Calculated properties

r²SCAN run on TaW8Re4Si26 (I4/m) finished: unit cell volume (Z = 2) = 1041 Å³
r²SCAN run on NaCu2H3S2O10 (C2/m) finished: unit cell volume = 356.4 Å³, number of formula units Z = 2
r²SCAN run on Hf2GeO2 (Cmcm) finished: unit cell volume = 2235 Å³, number of formula units Z = 32, volume per atom = 13.97 Å³
PET-OMat-S (machine-learned potential) run on Mg₂ZnC₃N₆ (C2/m) finished: unit cell volume (Z = 2) = 267.2 Å³, volume per atom = 11.13 Å³
r²SCAN run on Nd-Cu-Ag compound NdCu₄Ag (F4̄3m) finished: unit cell volume (24 atoms) = 370.8 Å³, volume per atom = 15.45 Å³
r2SCAN+D3(BJ) run on copper cadmium chloride Cu₂CdCl₄ (P4̄2m) finished: unit cell volume (7 atoms) = 158.7 Å³
r²SCAN run on strontium rhodium iridium arsenide SrRhIrAs₂ (I4̄m2) finished: unit cell volume = 200.6 Å³, number of atoms in the cell = 10
LDA run on Rb₂LiAgThO₄ (Cm) finished: unit cell volume (Z = 2) = 298.3 Å³
PET-OMat-S (machine-learned potential) run on Hf-Pt-Au compound Hf₅Pt₄Au (P4/mmm) finished: unit cell volume = 186.5 Å³, number of atoms in the cell = 10, volume per atom = 18.65 Å³
PET-MAD-S 1.6 (machine-learned potential) run on Pd5Ga (P-62m) finished: unit cell volume = 88.69 Å³, number of atoms in the cell = 6
revTPSS run on Sc-Pd-Au-Ga compound ScPdAuGa (F4̄3m) finished: unit cell volume (16 atoms) = 263.5 Å³, volume per atom = 16.47 Å³
LDA run on rock-salt hafnium nitride (Fm3̄m) finished: unit cell volume = 89.03 Å³, number of formula units Z = 4